{"formula": "tetragonal CuGa₂Ru", "sg": "P4/mmm, No. 123", "xc": "r²SCAN", "cell volume (Z = 1) [Å³]": 53.22}
{"formula": "monoclinic BaCuSe₃Sn", "sg": "P2₁/m, No. 11", "xc": "r²SCAN", "unit cell volume (12 atoms) [Å³]": 326.2, "volume per atom [Å³]": 27.18}